compound & space group & theory & result \\
\hline
CuCrS2 & R3m & r2SCAN meta-GGA & linear pressure coefficient of E$_{g}$ 0.9 meV/GPa; calculated volumetric deformation potential of the energy gap -0.08 eV; calculated V(∂E$_{g}$^dir/∂V) -1.64 eV; logarithmic derivative of the magnetic moment with respect to volume 0.48; incompressibility K 99.5 GPa \\
monoclinic Ba$_{2}$ZnSi$_{2}$S$_{7}$ & C2/c & r2SCAN+rVV10 & linear pressure coefficient of E$_{g}$ 32.7 meV/GPa; calculated volumetric deformation potential of the energy gap -1.43 eV; calculated V(∂E$_{g}$^dir/∂V) -0.88 eV; incompressibility K 43.7 GPa \\
double perovskite Y$_{2}$CoMnO$_{6}$ & - & r2SCAN+U & linear pressure coefficient of E$_{g}$ 3.7 meV/GPa; calculated volumetric deformation potential of the energy gap -0.70 eV; logarithmic derivative of the magnetic moment with respect to volume 0.21; incompressibility K 190 GPa \\
monoclinic AgInZrSe$_{3}$ & P2$_{1}$/m & r2SCAN+rVV10 & linear pressure coefficient of E$_{g}$ -125 meV/GPa; calculated volumetric deformation potential of the energy gap 4.65 eV; calculated V(∂E$_{g}$^dir/∂V) 4.08 eV; incompressibility K 37.1 GPa \\
monoclinic Sr$_{6}$Sc$_{2}$Al$_{4}$O$_{15}$ & C2 & r2SCAN meta-GGA & linear pressure coefficient of E$_{g}$ 36.1 meV/GPa; calculated volumetric deformation potential of the energy gap -4.19 eV; calculated V(∂E$_{g}$^dir/∂V) -4.43 eV; incompressibility K 116 GPa \\
monoclinic MnTiSe$_{3}$ & P2$_{1}$/m & r2SCAN+rVV10 & linear pressure coefficient of E$_{g}$ -58.6 meV/GPa; calculated volumetric deformation potential of the energy gap 2.05 eV; calculated V(∂E$_{g}$^dir/∂V) 2.05 eV; logarithmic derivative of the magnetic moment with respect to volume 0.05; incompressibility K 35.0 GPa \\
KFeS2 & C2/c & r2SCAN meta-GGA & linear pressure coefficient of E$_{g}$ -38.2 meV/GPa; calculated volumetric deformation potential of the energy gap 0.74 eV; calculated V(∂E$_{g}$^dir/∂V) 0.84 eV; logarithmic derivative of the magnetic moment with respect to volume 0.21; incompressibility K 19.5 GPa \\
C4H14F5N2Sc & Ibam & r2SCAN+rVV10 & linear pressure coefficient of E$_{g}$ -48.3 meV/GPa; calculated volumetric deformation potential of the energy gap 1.47 eV; calculated V(∂E$_{g}$^dir/∂V) 1.36 eV; incompressibility K 30.5 GPa \\
orthorhombic CuTaS$_{3}$ & Pnma & r2SCAN meta-GGA & linear pressure coefficient of E$_{g}$ -18.4 meV/GPa; calculated volumetric deformation potential of the energy gap 0.86 eV; calculated V(∂E$_{g}$^dir/∂V) 1.09 eV; incompressibility K 46.9 GPa \\
ZnIn2O4 & Pnma & r2SCAN meta-GGA & linear pressure coefficient of E$_{g}$ 11.0 meV/GPa; calculated volumetric deformation potential of the energy gap -1.22 eV; calculated V(∂E$_{g}$^dir/∂V) -1.19 eV; incompressibility K 111 GPa \\
RbBa4P3O & I4/mcm & r2SCAN+rVV10 & linear pressure coefficient of E$_{g}$ -27.5 meV/GPa; calculated volumetric deformation potential of the energy gap 0.95 eV; calculated V(∂E$_{g}$^dir/∂V) -0.10 eV; incompressibility K 34.6 GPa \\
cubic Ba$_{2}$YAuO$_{6}$ & Fm$\bar{3}$m & r2SCAN meta-GGA & linear pressure coefficient of E$_{g}$ 27.7 meV/GPa; calculated volumetric deformation potential of the energy gap -3.93 eV; calculated V(∂E$_{g}$^dir/∂V) -3.93 eV; incompressibility K 142 GPa \\
orthorhombic Cs$_{2}$Se$_{3}$ & Cmc2$_{1}$ & r2SCAN+rVV10 & linear pressure coefficient of E$_{g}$ -18.6 meV/GPa; calculated volumetric deformation potential of the energy gap 0.27 eV; calculated V(∂E$_{g}$^dir/∂V) -0.03 eV; incompressibility K 14.3 GPa \\
triclinic Re$_{2}$O$_{4}$Cl$_{5}$ & P1 & r2SCAN+rVV10 & linear pressure coefficient of E$_{g}$ -36.2 meV/GPa; calculated volumetric deformation potential of the energy gap 0.46 eV; calculated V(∂E$_{g}$^dir/∂V) 0.69 eV; logarithmic derivative of the magnetic moment with respect to volume 0.02; incompressibility K 12.6 GPa \\
triclinic SrAg$_{2}$InF$_{8}$ & P$\bar{1}$ & r2SCAN meta-GGA & linear pressure coefficient of E$_{g}$ 0.3 meV/GPa; calculated volumetric deformation potential of the energy gap -0.02 eV; logarithmic derivative of the magnetic moment with respect to volume 0.08; incompressibility K 52.8 GPa \\
Y2CoPtO6 & P21/c & r2SCAN+U & linear pressure coefficient of E$_{g}$ 8.4 meV/GPa; calculated volumetric deformation potential of the energy gap -1.53 eV; calculated V(∂E$_{g}$^dir/∂V) -2.10 eV; logarithmic derivative of the magnetic moment with respect to volume -0.01; incompressibility K 182 GPa \\